Q: What does SCAN give for rhombohedral perovskite praseodymium aluminate?
A: The unit cell volume (hexagonal axes, Z = 6) is 320.1 Å³.

Q: What does r²SCAN give for Rb2ClF·2H2O [Pmm2, No. 25]?
A: The unit cell volume is 174.8 Å³ and the number of formula units Z is 1.